Simulation summary

Within r2SCAN, FeZr6N4 [Cmcm, orthorhombic] is found to have a Bader partial charge averaged over Fe sites of -2.06 e, a Bader partial charge averaged over Zr sites of 1.64 e and a Bader partial charge averaged over N sites of -1.94 e.
La2NiPt3P4 [P-4m2, tetragonal] was studied in r2SCAN, where its size of the Ni NMR quadrupolar coupling C_Q equals 1.99 MHz and its position of the highest-frequency peak in the nickel NQR spectrum equals 0.997 MHz.
Na3MnH8 [I-42m, tetragonal] was studied in r2SCAN, where its effective mass of electrons equals 1.10 m₀.
Within LDA, Li3Ga [Fm-3m, cubic] (under biaxial strain of -3.6% in the (110) plane, other dimensions fixed) is found to have a wavenumber of the lowest-lying optical phonon at the Brillouin zone centre (negative if imaginary) of 239.5 cm⁻¹.
Within r2SCAN, the (11-20) surface of MgHgZn2S4 [R3m] (9.8 Å film) is found to have an E_vac − E_VBM of 5.96 eV.
ordered K1.5Li0.5MoO4 [P-3m1, trigonal] was studied in r2SCAN, where its effective mass of electrons equals 7.40 m₀.
Within HSE06, Ba4LaPt3O12 [C2/m, monoclinic] is found to have a largest sphere-integrated Pt moment magnitude of 0.14 μB.
Within PBEsol, Cl substituting for S (site 2 of 2) in AgGaS2 [Pna21] (1 in 16) is found to have a net spin magnetization integrated over the cell of 0.926 μB and a maximum site-projected spin moment of 0.204 μB.
Within r2SCAN, BaSbF6 [C2/m, monoclinic] is found to have an enthalpy of formation of -3.00 eV per atom.
MnAl3Ge [Pmm2] was studied in r2SCAN, where its magnetic moment equals 0.00 μB per atom.
A Cd interstitial in CsRb2CdH5 [I4/mcm, tetragonal] (at the chemical potentials of the host's decomposition phases) was studied in r2SCAN with HSE06 band edges (remark: further charges may be stable), where its E_f(q = +2, E_F = E_VBM) equals -1.40 eV, its E_f(q = +1, E_F = E_VBM) equals 1.00 eV, its E_f(q = 0, E_F = E_VBM) equals 2.28 eV, its E_f(q = -1, E_F = E_VBM) equals 5.50 eV and its E_f(q = -2, E_F = E_VBM) equals 8.69 eV.
Within r2SCAN, MgRhIn5 [P4/mmm] is found to have a K_0 of 64 GPa.
Within HSE06, the complex formed by C replacing As and C replacing As in zinc-blende BAs (remark: shallow levels aren't counted) is found to have a most positive stable charge state of 0 e and a lowest stable charge state q_min of -2 e.
CrPaO5 [C2, monoclinic] was studied in r2SCAN, where its abs(m_spin) on Cr (SOC) equals 0.89 μB.
Within Boltzmann equation in r2SCAN+rVV10, ordered Ga0.5Al0.5N [Pna2_1, orthorhombic] (temperature: 300) is found to have an average κ_lat (r2SCAN+vdW, 300 K) of 113.27 W/(m K), a smallest eigenvalue of the κ_L tensor at 300 K (r2SCAN-BTE) of 110.28 W/(m K), a ratio of κ_L in the most conductive direction to that in the least conductive at 300 K (Boltzmann transport, r²SCAN) of 1.04, a mean relative phonon linewidth at 300 K (BTE, r2SCAN) of 0.31 % and a fractional contribution of intermode tunnelling to κ_ph at T = 300 K from the phonon Boltzmann equation in r2SCAN of 0.12 %.
Within LDA, TiSnS4 [P3m1, trigonal] ((0001)-plane biaxial strain: -2%) is found to have an energy difference ΔE with respect to the unstrained lattice of 8.993 meV atom⁻¹ and a mean in-plane stress (negative in compression) of -3.735 GPa.
Within r2SCAN, MgCu2 Laves phase is found to have a temperature coefficient of resistance (TCR) at 300 K of 0.36 % per K, a specific electrical resistance at 77 K of 0.71 μΩ-cm, an electrical resistivity ρ at 300 K of a 8 nm wire oriented along the most favourable of the three axes of 15 μΩ-cm, a 300 K current-weighted mean free path of conduction electrons of 19 nm, a Drude scattering time τ at 300 K of 17 fs and a Wiedemann–Franz estimate of κ_e at T = 300 K of 160 W/(m K).
Ga2TaAsO8 [Cmmm, orthorhombic] was studied in r2SCAN, where its distance from As to its farthest first-shell neighbor equals 1.859 Å.
Ti2VO2(PO4)2 [P2_1/c, monoclinic] was studied in r2SCAN+U, where its ΔE_hull equals 0.0 meV atom⁻¹ and its volumetric mass density equals 3.49 g/cm3.
InAl3P4 [P-43m] was studied in r2SCAN, where its heat capacity per unit mass at constant volume and 298 K equals 0.526 J g⁻¹ K⁻¹.
Within r2SCAN+rVV10, ZrH2(101) grown on ZnAl2Te4(100) is found to have a shortest film–substrate distance of 2.51 Å and a potential step due to the interface dipole of -1.02 eV.
ordered In0.5Ga0.5BSb2 [Amm2, orthorhombic] was studied in PBEsol, where its Voigt–Reuss–Hill shear modulus equals 32.04 GPa, its isotropic Young's modulus in the Voigt–Reuss–Hill (VRH) scheme equals 82.71 GPa, its polycrystalline Poisson's ratio ν (Hill average) equals 0.291, its estimated Vickers hardness (empirical correlation) equals 4.838 GPa, its polycrystalline longitudinal sound velocity equals 4.265 km/s and its isotropic aggregate V_S equals 2.317 km/s.
Sr3MgCoO6 [C2/c, monoclinic] was studied in r2SCAN+U, where its mean atoms-in-molecules (AIM) basin volume for Sr equals 15.7 Å3, its mean atoms-in-molecules (AIM) basin volume for Mg equals 5.0 Å3, its mean atoms-in-molecules (AIM) basin volume for Co equals 6.8 Å3 and its mean atoms-in-molecules (AIM) basin volume for O equals 13.7 Å3.
a film of NiTe2(0001) on HfS2(0001) was studied in r2SCAN+rVV10 with HSE06 band edges (remark: this method failed a lab check: a barrier's change between two metals on one substrate), where its Φ_Bn equals 0.258 eV and its Φ_Bp equals 1.59 eV.
Sr2Mg15Ag2 [R-3m, rhombohedral] was studied in r2SCAN, where its imaginary part of the interband dielectric function at 3 eV equals 4.8 and its imaginary part of the interband dielectric function at 5 eV equals 1.3.
The (11-20) surface of SrMgCu2Ga2 [P-3m1] (4.3 Å film) was studied in r2SCAN, where its nearest-neighbor distance averaged over all atoms equals 2.611 Å, its geometric slab thickness excluding atomic radii equals 2.604 Å and its minimum distance between any two atoms equals 2.412 Å.
a-ZnO-GeO2-Ga2O3 (molar ratio 69.1:24.5:6.4) was studied in r2SCAN+rVV10 (remark: a learned potential made the glass), where its gravimetric density equals 5.121 g/cm3, its elastic modulus (E) equals 83.845 GPa, its cation coordination number (mean) equals 4.238, its bond length averaged over all bonds equals 1.925 Å and its formation energy E_f equals -1.683 eV per atom.
Within r2SCAN, CrP2 [C2/m, monoclinic] is found to have an electron-phonon coupling strength of 0.21, a percentage of the electron-phonon coupling constant λ from the three lowest branches of 36 %, a T_c of 0.00 K, a T_c^aniso of 0.00 K, a Sommerfeld constant γ including the electron-phonon factor (1 + λ) of 1.7 mJ/(K² mol of formula units) and a DOS at E_F summed over both spin channels of 0.20 per eV per atom.
Within PBEsol, Pt5Ag4 [I4/mmm] is found to have a R at 589 nm of 67.60 %, a refractive index n (λ = 589 nm) of 2.035, a k at 589 nm of 3.989, a refractive index n (λ = 193 nm) of 1.416 and a k at 193 nm of 1.532.
Within AM05, Hf3Ta2NbC6 [Pmm2, orthorhombic] is found to have a DOS near E_F (about ±0.4 eV) of 0.263 states/eV per atom.
Within PBEsol, MgSc4InC2 [P-6m2, hexagonal] is found to have an enthalpy of formation of -0.49 eV per atom.
Within r2SCAN+SOC, mobile holes (h⁺) in Zn2(BO3)(OH) [P2_1, monoclinic] is found to have a (PF/τ)_max (300 K) of 24 ×10¹⁰ W/(m K² s), a (PF/τ)_max (600 K) of 35 ×10¹⁰ W/(m K² s) and a (PF/τ)_max (900 K) of 36 ×10¹⁰ W/(m K² s).